Simulation summary

LAK gives PbCdSn2S4 in P2/m a formation enthalpy of -0.54 eV atom⁻¹.

r2SCAN+rVV10 gives C12H10BiCl3N2 in P-1, No. 2 an energy above the convex hull of 211 meV per atom, a cohesive energy of the solid of 4.89 eV atom⁻¹, a mass density of 2.45 g cm⁻³ and a formation energy with SOC of -0.157 eV atom⁻¹.

optPBE-vdW gives AsScSeTe2 in R-3m an atomic volume of 28.6 Å3/atom.

G0W0 with the Bethe-Salpeter equation (from r2SCAN) gives zircon-type hafnium orthosilicate (remark: estimated for the indirect exciton, with the direct one at 7.40 eV) a computed optical energy gap from BSE on top of G0W0 of 7.02 eV. When HfSiO4 (amorphous) is measured, the band gap is 6.0 eV.

r2SCAN+rVV10 gives Ag2InSnS4 in Pmn21, No. 31 a formation enthalpy of -0.38 eV atom⁻¹.

r2SCAN meta-GGA predicts that LiTaO3 (lithium tantalate) in R3m, No. 160 has a cohesion energy calculated with SO coupling of 6.36 eV atom⁻¹.

r2SCAN+rVV10 gives an InSe/CdI2 heterobilayer a binding energy Eb of 10.2 meV/Å², an interlayer separation of 3.67 Å and an interface dipole Δ of 0.0608 eV.

r2SCAN meta-GGA predicts that Zr2TiNi3PdAs4 in Pm, No. 6 has a distance between the nearest nickel and arsenic atoms of 2.34 Å, a distance between the nearest palladium and arsenic atoms of 2.49 Å, a distance between the nearest titanium and arsenic atoms of 2.50 Å and a distance between the nearest zirconium and nickel atoms of 2.71 Å.